Cs4US4 (I-42m, no. 121) by r2SCAN+rVV10 -> energy above the convex hull 73 meV/atom, cohesive energy per atom 3.85 eV/atom, density ρ 4.19 g/cm3, formation energy per atom including spin-orbit coupling -1.477 eV/atom
CuCoCrO4 (P4122, no. 91) by r2SCAN+U (remark: One compound that might be among its lowest competing phases, Cu5Co19O32 (structure by analogy, space group R3m, with 56 atoms in its primitive cell), went uncalculated, so the energy above the hull may be too low) -> energy above the convex hull 18 meV/atom
Mg6FeO8 (Fm-3m, no. 225) by r2SCAN+U -> energy above the convex hull 19 meV/atom, density ρ 3.76 g/cm3
ZnMnF6 (R-3, no. 148) by r2SCAN+U -> energy above the convex hull 0.0 meV/atom, density ρ 4.16 g/cm3